r2SCAN+rVV10 run on Cs2KTe3 in Cmcm finished: real part ε_1 of the complex permittivity for 633 nm light = 1.2, ε_2 at 633 nm = 0.26
r2SCAN+rVV10 run on tetragonal ordered BaTe₀.₂S₀.₈ in I4/m finished: calculated density = 4.50 g/cm³, energy relative to competing phases = 38 meV atom⁻¹, cohesive energy (E_coh) = 4.92 eV atom⁻¹
r²SCAN run on monoclinic KNaBeF₄ in P2₁/m finished: convex hull distance ΔE_hull = 20 meV atom⁻¹, cohesive energy (E_coh) = 4.59 eV atom⁻¹, calculated density = 2.74 g/cm³
r²SCAN run on cubic LiAg₂Si in Fm3̄m finished: minimum optical phonon frequency ω_min at the Γ point (imaginary modes negative) = 96.32 cm⁻¹